At the r²SCAN level, RuPS in P21/c (at 600 K) shows a frequency at 50% cumulative lattice thermal conductivity of 113 cm^-1 and a frequency at 90% cumulative lattice thermal conductivity of 223 cm^-1. According to r²SCAN, AgPdF3 in P21/m (at 300 K) has a frequency at 50% cumulative lattice thermal conductivity of 51 cm^-1 and a frequency at 90% cumulative lattice thermal conductivity of 363 cm^-1. At the r2SCAN+rVV10 level, moncheite (platinum ditelluride) (at 600 K) shows a frequency at 50% cumulative lattice thermal conductivity of 60 cm^-1 and a frequency at 90% cumulative lattice thermal conductivity of 99 cm^-1. At the r²SCAN level, bcc chromium (at 300 K) shows a frequency at 50% cumulative lattice thermal conductivity of 183 cm^-1 and a frequency at 90% cumulative lattice thermal conductivity of 256 cm^-1.